First-principles data

We ran DFT (PBEsol) on ScGaN2 (space group P3m1, no. 156) and found that its unit-cell volume is 101.9 Å³ and its number of formula units Z is 2. When Lu2Ge2O7 (lutetium digermanate) (space group C2/m, no. 12) is calculated with r2SCAN meta-GGA, the volume of the conventional unit cell is 298.5 Å³ and the number of formula units Z is 2.